DFT results

At the DFT (LDA) level, Ti4P3 (I-43d) shows a DOS within ~0.4 eV of EF of 0.711 states/eV per atom.
At the HSEsol level, Nb_Zn^× in Nb4ZnC2P (P-6m2) (32 atoms/cell) shows a DOS within ~0.4 eV of EF of 0.294 states/eV per atom.
According to DFT (LDA), MgIn3 (Fmmm) has a DOS within ~0.4 eV of EF of 0.414 states/eV per atom.
According to DFT (PBEsol), Hf_Ti in Ti6Rh7Al16 (Fm-3m) (sublattice concentration 1/6) has a DOS within ~0.4 eV of EF of 0.550 states/eV per atom.
According to DFT (PBEsol), Ba_Sr in SrPdSn3 (I4mm) (sublattice concentration 1/5) has a DOS within ~0.4 eV of EF of 0.328 states/eV per atom.
According to DFT (PBEsol), antiperovskite Co3InN has a DOS within ~0.4 eV of EF of 0.785 states/eV per atom, a spin polarisation of the electronic states near the Fermi level of -36.23 % and a largest atomic spin magnetic moment of 0.852 Bohr magnetons.
At the DFT (PBEsol) level, ordered Hf0.25Zr0.75Pd2 (Immm) shows a DOS within ~0.4 eV of EF of 0.557 states/eV per atom.
According to HISS, TaW3S4Se4 (Imm2) (-1.6% biaxial strain in the (010) plane) has a DOS within ~0.4 eV of EF of 0.216 states/eV per atom.
At the r2SCAN-L level, YTa2N4 (Cmcm) shows a DOS within ~0.4 eV of EF of 0.161 states/eV per atom.
At the r2SCAN+SOC level, Rh_Cu^× in Rh2CuSi (P4/mmm) (32 atoms/cell) shows a DOS within ~0.4 eV of EF of 0.570 states/eV per atom.
At the AM05 level, La2RuNi3Si4 (P-4m2) shows a DOS within ~0.4 eV of EF of 0.514 states/eV per atom.
According to MS-PBEl, In2Al (Fddd) has a DOS within ~0.4 eV of EF of 0.439 states/eV per atom.
According to hybrid DFT (HSE06), BaAu2GaIn (F222) has a DOS within ~0.4 eV of EF of 0.475 states/eV per atom.
At the DFT (r2SCAN) level, In_Mg^× (next to 1 Ga, 8 In and 3 Mg) in ordered Mg2In2.5Ga0.5 (P-1) (30 atoms/cell) shows a DOS within ~0.4 eV of EF of 0.367 states/eV per atom.
According to DFT (LDA), As_Te (site 1 of 4) in ordered W0.5Mo0.5Te2 (Pmn2_1) (12.5% As doping) has a DOS within ~0.4 eV of EF of 0.371 states/eV per atom.
At the r2SCAN+D3(BJ) level, Nb2MoVS8 (Pmm2) shows a DOS within ~0.4 eV of EF of 0.353 states/eV per atom, a spin polarisation of the electronic states near the Fermi level of -18.07 % and a largest atomic spin magnetic moment of 1.227 Bohr magnetons.
At the HISS+SOC level, ScNi3Ga2 (P6_3/mmc) shows a DOS within ~0.4 eV of EF of 0.316 states/eV per atom.
At the DFT (PBEsol) level, Ba_La in La2Zn3GaGe4 (C222) (sublattice concentration 1/6) shows a DOS within ~0.4 eV of EF of 0.329 states/eV per atom.
At the DFT (r2SCAN) level, LaCu3O4 (Pm-3n) (under an applied pressure of 12 GPa) shows a DOS within ~0.4 eV of EF of 0.385 states/eV per atom.
At the hybrid DFT (HSE06) level, UOs2Si2 (C2/m) shows a DOS within ~0.4 eV of EF of 0.335 states/eV per atom and a largest atomic spin magnetic moment of 1.918 Bohr magnetons.
According to OFR2, ordered Sn0.0625Ge0.9375 (P-42m) has a DOS within ~0.4 eV of EF of 0.040 states/eV per atom.
According to vdW-DF3-opt2, ordered Hf0.5Ti0.5Ge0.25Si1.75 (C2) has a DOS within ~0.4 eV of EF of 0.340 states/eV per atom.
According to vdW-DF3-opt2, Ni_W (6-fold site) in W2As3 (C2/m) (sublattice concentration 1/12) has a DOS within ~0.4 eV of EF of 0.404 states/eV per atom.
At the hybrid DFT (HSE06) level, Sn3Si3GeC3 (Cm) shows a DOS within ~0.4 eV of EF of 0.125 states/eV per atom.
According to r2SCAN-L, V2Co (I4/mcm) has a DOS within ~0.4 eV of EF of 1.181 states/eV per atom.
At the hybrid DFT (HSE06) level, a neutral Mn vacancy (11-fold site) in Mn7P4 (P-6m2) (33-atom cell) shows a DOS within ~0.4 eV of EF of 0.319 states/eV per atom, a spin polarisation of the electronic states near the Fermi level of -17.97 %, a total magnetization of the cell of 55.76 Bohr magnetons and a largest atomic spin magnetic moment of 4.080 Bohr magnetons.
According to DFT (PBEsol), Pt_Ni (site 1 of 3) in Fe3Co4Ni5 (P2/m) (sublattice concentration 1/10) has a DOS within ~0.4 eV of EF of 0.897 states/eV per atom, a spin polarisation of the electronic states near the Fermi level of -42.65 %, a total magnetization of the cell of 34.66 Bohr magnetons and a largest atomic spin magnetic moment of 2.741 Bohr magnetons.
At the HSE06+D3(BJ) level, ordered Ti2Sn0.5Ge0.5AsTe2 (I-42m) (under an applied pressure of 4.5 GPa) shows a DOS within ~0.4 eV of EF of 0.293 states/eV per atom.
According to hybrid DFT (HSE06), In4Ga2N3As3 (P3m1) (+2.25% biaxial strain in the (0001) plane) has a DOS within ~0.4 eV of EF of 0.081 states/eV per atom.
At the DFT (LDA) level, Pb2Si2CGe3 (Cm) shows a DOS within ~0.4 eV of EF of 0.164 states/eV per atom.
According to DFT (r2SCAN), ordered CoSi1.5Ge0.5 (Pn-3m) has a DOS within ~0.4 eV of EF of 0.317 states/eV per atom.
At the DFT (PBEsol) level, Ba2CuNi3P8 (P-4m2) (uniaxial [110] strain of -2.4%) shows a DOS within ~0.4 eV of EF of 0.320 states/eV per atom, an energy relative to the unstrained structure of 3.503 meV per atom and a tension-positive uniaxial stress of -2.635 GPa.